First-principles data

(121)-oriented triclinic In2Cr3F8 surface (#2), outermost layer 4 F, subsurface InCr, from the bulk band edges; r²SCAN+U+rVV10; surface electron affinity χ 3.00 eV
BaMg2Ag3 (Cmcm); r2SCAN meta-GGA; shear elastic modulus 15.1 GPa; elastic modulus 40.1 GPa; lateral contraction ratio ν 0.33; density 5.62 g/cm3; bulk modulus B 39.3 GPa; elastic anisotropy index Aᵁ 0.24